Computed values

Within r²SCAN, LaNi2Al3 (space group P6/mmm) is found to have a magnetic moment of 0.00 μB per formula unit. Within r2SCAN+U+rVV10, NiZrF₇ (space group P2₁/c) (remark: the magnetic order is undecided) is found to have a net moment per formula unit of 1.00 μB. VCoNi (space group Cmcm) was studied in r²SCAN, where its total spin moment equals 0.00 μB per formula unit. WP2 (space group Cmc21) was studied in r²SCAN, where its net magnetic moment per formula unit equals 0.00 μB. Mn3Cr5Fe3Si5 (space group R3m) was studied in r2SCAN+rVV10 (remark: doubtful; another spin order may be lower), where its net magnetic moment equals 16.74 μB/formula unit. Within r²SCAN, Rh₄CoAl₅ (space group P4/mmm) is found to have a total spin moment of 0.52 μB/formula unit. Within HSE06, Sr₇CrTa₄V₄O₂₄ (space group Cmm2) is found to have a magnetic moment of 0.00 μB/formula unit. Within r²SCAN, K₈Li₄Ba₃Ni₃As₆S₆ (space group Pmma) is found to have a net magnetic moment per formula unit of 0.00 μB. Within r2SCAN+rVV10, Au(TeO₃)Cl (space group P1̄) is found to have a net moment of 0.00 μB per formula unit. Al₂CS (space group P3̄m1) was studied in r²SCAN, where its net magnetic moment equals 0.00 μB/formula unit. SrPb2F6 (space group I4/mmm) was studied in r²SCAN, where its total magnetic moment per formula unit equals 0.00 μB. Within r2SCAN+U, NiMoO₄(OH) (space group P1̄) (remark: the magnetic order is undecided) is found to have a magnetic moment of 1.00 μB per formula unit.